Calculations on Cu2Mn3O8 (C2/m) with r2SCAN+U yield a slope of E_g versus pressure of -3.3 meV/GPa, a theoretical band gap volume deformation potential of 0.50 eV, a theoretical rate of change of the minimum vertical gap with the natural logarithm of volume of 0.50 eV, a log-log slope of magnetic moment versus volume of 0.37 and a bulk modulus B of 153 GPa. With DFT (r2SCAN), we obtain for BeCl2·4H2O (#14) a r2SCAN band gap without spin-orbit coupling of 6.03 eV. Calculations on sodium hexafluoroniobate (#148) with optB86b-vdW yield a magnetic moment of 0.00 μ_B/atom. With DFT (r2SCAN), we obtain for Pt3Ir2P10(100) surface (#14) (remark: may be polar) a surface energy of 1.45 J m-2. Calculations on ZrHfN2 (#194) with DFT (r2SCAN) yield an E_f of -1.97 eV per atom. With DFT (r2SCAN), we obtain for GaMn4Cr (#12) a highest spin moment in any atom-centred sphere of 3.75 μ_B. Calculations on YAgTe2 (P-421m) with DFT (r2SCAN) yield a VBM shift per unit temperature at room temperature excluding lattice expansion of 0.14 meV/K, a zero-point renormalization of the valence band maximum at fixed lattice parameters of 20 meV and a phonon-induced shift of the valence band top at room temperature in a fixed cell of 56 meV. With hybrid DFT (HSE06), we obtain for Pt4Mg2B (#65) (at 3 GPa) a theoretical energy band gap of 0.00 eV.